Computed values

At the r²SCAN level, YCoFeGe$_2$ (I-4m2) shows an electronic density of states near the Fermi level (within about 0.4 eV) of 0.562 states/eV per atom.
At the PBEsol level, CoS (F-43m) shows an electronic density of states near the Fermi level (within about 0.4 eV) of 1.017 states/eV per atom and a highest zone-center phonon frequency of the computed cell of 413.8 cm-1.
According to HSE06, A15 Ta$_3$Pt has an electronic density of states near the Fermi level (within about 0.4 eV) of 0.799 states/eV per atom and a highest zone-center phonon frequency of the computed cell of 273.3 cm-1.
At the r²SCAN level, AgCuAuI$_2$Br$_2$ (C2) shows an electronic density of states near the Fermi level (within about 0.4 eV) of 0.820 states/eV per atom.
According to r²SCAN, HfTi7S8 (P-6m2) (remark: doubtful: the average over energy may be far from the value at the Fermi level itself, and can even change the other way) has an electronic density of states near the Fermi level (within about 0.4 eV) of 0.244 states/eV per atom.
At the r2SCAN+rVV10 level, a neutral Ni-on-Pd antisite in WPdNi4 (F-43m) (24-atom cell) shows an electronic density of states near the Fermi level (within about 0.4 eV) of 0.805 states/eV per atom.
At the r2SCAN+rVV10 level, Fe3Te4 (R-3) shows an electronic density of states near the Fermi level (within about 0.4 eV) of 0.572 states/eV per atom, a spin polarisation near the Fermi level of 7.29 % and a largest atomic spin magnetic moment of 2.709 μB.
At the r2SCAN+D3(BJ) level, neutral antisite niobium on the gold sublattice ($\mathrm{Nb_{Au}}$) in Nb$_2$RhAu$_2$ (Immm) (35-atom host supercell) shows an electronic density of states near the Fermi level (within about 0.4 eV) of 0.672 states/eV per atom.
According to PBEsol, Li$_3$Ti$_4$O$_8$ (C2/m) has an electronic density of states near the Fermi level (within about 0.4 eV) of 0.251 states/eV per atom.
At the TASK level, Ag$_2$CuSnTe$_4$ (Aem2) shows an electronic density of states near the Fermi level (within about 0.4 eV) of 0.460 states/eV per atom.
According to PBEsol, Co$_5$NiAl$_6$ (Cmmm) has an electronic density of states near the Fermi level (within about 0.4 eV) of 0.566 states/eV per atom.
According to HSE06, TiTaNb$_6$ (Amm2) has an electronic density of states near the Fermi level (within about 0.4 eV) of 1.068 states/eV per atom.
According to r2SCAN+SOC, gold replacing silver ($\mathrm{Au_{Ag}}$) in La$_2$PdAgGe$_2$ (P-6m2) (doped with 11.1% gold) has an electronic density of states near the Fermi level (within about 0.4 eV) of 0.616 states/eV per atom.
According to r²SCAN, a neutral Co vacancy (14-fold site) in MnCo3Ga2 (Cmmm) (24-atom cell) has an electronic density of states near the Fermi level (within about 0.4 eV) of 0.595 states/eV per atom, a spin polarisation near the Fermi level of -8.55 %, a total magnetic moment per cell of 23.12 μB and a largest atomic spin magnetic moment of 3.532 μB.
According to PBEsol, VMo$_2$O$_8$ (C2/m) (lattice parameters set to TaMo$_2$O$_8$ values) has an electronic density of states near the Fermi level (within about 0.4 eV) of 0.287 states/eV per atom, a spin polarisation near the Fermi level of 60.64 % and a largest atomic spin magnetic moment of 0.782 μB.
According to PBEsol, AlB2-type ScB$_2$ has an electronic density of states near the Fermi level (within about 0.4 eV) of 0.295 states/eV per atom, a direction-averaged Drude plasma frequency of 5.664 eV, a bare in-plane plasma frequency ω$_p$,ab of 5.789 eV, a bare c-axis plasma frequency ω$_p$,c of 5.406 eV, a directionally averaged resistivity–mean free path product of 9.666 10⁻¹⁶ Ω m² and an in-plane ρλ product of 9.163 10⁻¹⁶ Ω m².